Computed values

C14H12F2N4S2 in P-1, triclinic by r2SCAN+rVV10 -> E_above_hull 281 meV per atom, E_coh per atom 4.92 eV/atom, ρ 1.64 g/cm^3
WNbSrBaO6 in F-43m, cubic by r2SCAN+U -> E_above_hull 55 meV per atom, ρ 7.32 g/cm^3
AgFe2Cl6 in C2 by r2SCAN+U+rVV10 -> E_above_hull 69 meV per atom, ρ 3.18 g/cm^3
Zr2ON2 in P1 by r²SCAN -> E_above_hull 0.0 meV per atom, E_coh per atom 7.16 eV/atom, ρ 5.76 g/cm^3
CoMgF6 in R-3, rhombohedral by r2SCAN+U -> E_above_hull 0.0 meV per atom, ρ 3.66 g/cm^3
WP4O12 in C2/m, monoclinic by r2SCAN+U -> E_above_hull 46 meV per atom, ρ 2.91 g/cm^3
Ca2Fr3I2Br5 in I4/mmm, tetragonal by r2SCAN+rVV10 -> E_above_hull 0.0 meV per atom, ρ 4.73 g/cm^3, formation energy with SOC -2.101 eV/atom
UCu2NaBr8 in P-1, triclinic by r2SCAN+U -> E_above_hull 30 meV per atom, ρ 4.52 g/cm^3
NiScO4B in Pmc2_1, orthorhombic by r2SCAN+U -> E_above_hull 22 meV per atom, ρ 4.17 g/cm^3
YCrSeO6 in P-31c by r2SCAN+U -> E_above_hull 39 meV per atom, ρ 5.09 g/cm^3
InTl2LiCl6 in Fm-3m, cubic by r2SCAN+rVV10 -> E_above_hull 6 meV per atom, E_coh per atom 3.20 eV/atom, ρ 4.96 g/cm^3, formation energy with SOC -1.479 eV/atom
C12H10Ho2O16 in P-1, triclinic by r2SCAN+rVV10 (remark: 4f levels left out) -> E_above_hull 83 meV per atom, ρ 3.16 g/cm^3